trigonal NiLi₂N (P-3m1, No. 164), double counting: fixed, bands: pbesol, kelvin: 600 by PBEsol+DMFT at 600 K with a fixed double counting → DMFT magnetic-ion character of the band-edge states (lesser of the two edge values, 0 if there is no gap or a broad band defines it) 0.00 %
tetragonal Fe₈NbZr₂Y (P-4m2, No. 115), double counting: fixed, bands: r2scan, kelvin: 600 by r2SCAN+DMFT at 600 K with a fixed double counting → DMFT magnetic-ion character of the band-edge states (lesser of the two edge values, 0 if there is no gap or a broad band defines it) 0.00 %
orthorhombic Pd₃Se (Cmcm, No. 63) by PBEsol+DMFT at 600 K with a fixed double counting → DMFT magnetic-ion character of the band-edge states (lesser of the two edge values, 0 if there is no gap or a broad band defines it) 0.00 %
tetragonal MoHf₂MnN₂ (P4mm, No. 99), double counting: following, bands: pbesol, kelvin: 600 by PBEsol+DMFT at 600 K → DMFT magnetic-ion character of the band-edge states (lesser of the two edge values, 0 if there is no gap or a broad band defines it) 0.00 %
trigonal RhCo₂Fe₃ (P-3m1, No. 164), double counting: fixed, kelvin: 600 by r2SCAN+DMFT at 600 K with a fixed double counting → DMFT magnetic-ion character of the band-edge states (lesser of the two edge values, 0 if there is no gap or a broad band defines it) 0.00 %
orthorhombic vanadium trioxide (Pbcn, No. 60), double counting: following, kelvin: 600 by r2SCAN+DMFT at 600 K → DMFT magnetic-ion character of the band-edge states (lesser of the two edge values, 0 if there is no gap or a broad band defines it) 91 %
hexagonal V₂Li₃Sb₄ (P6₃/mmc, No. 194), u: 4.9, double counting: fixed, bands: pbesol, kelvin: 600 by PBEsol+DMFT at 600 K with U = 4.9 eV and a fixed double counting → DMFT magnetic-ion character of the band-edge states (lesser of the two edge values, 0 if there is no gap or a broad band defines it) 0.00 %
Cr3Si-type NiV₃ by PBEsol+DMFT at 600 K with a fixed double counting → DMFT magnetic-ion character of the band-edge states (lesser of the two edge values, 0 if there is no gap or a broad band defines it) 0.00 %
monoclinic Ga₉Mn₁₂Nb₄Zr₂C₉ (C2/m, No. 12), double counting: fixed, bands: r2scan, kelvin: 600 by r2SCAN+DMFT at 600 K with a fixed double counting → DMFT magnetic-ion character of the band-edge states (lesser of the two edge values, 0 if there is no gap or a broad band defines it) 0.00 %
HoFe5Al7 (Imm2) by r2SCAN+DMFT at 600 K with a fixed double counting (remark: 4f levels left out) → DMFT magnetic-ion character of the band-edge states (lesser of the two edge values, 0 if there is no gap or a broad band defines it) 0.00 %
Mn2ZnN (Cmcm), double counting: fixed, bands: pbesol, kelvin: 600 by PBEsol+DMFT at 600 K with a fixed double counting → DMFT magnetic-ion character of the band-edge states (lesser of the two edge values, 0 if there is no gap or a broad band defines it) 0.00 %
columbite-type nickel(II) metavanadate by PBEsol+DMFT at 600 K → DMFT magnetic-ion character of the band-edge states (lesser of the two edge values, 0 if there is no gap or a broad band defines it) 4 %